Calculated properties

## ordered Hf₀.₅Zr₀.₅V₅ (C2/m, #12), (001) biaxial strain, ε = +0.8%
MACE-MPA-0 (machine-learned potential) results
lowest zone-center optical phonon frequency (negative if imaginary): 77.68 cm^-1

## Ia-3 Lu2O3(100) on I-42m NiSi3P4(100)
r²SCAN+rVV10 results
work of separation: 1.53 J/m²
shortest interatomic distance across the interface: 1.62 Å
interfacial dipole: -0.55 eV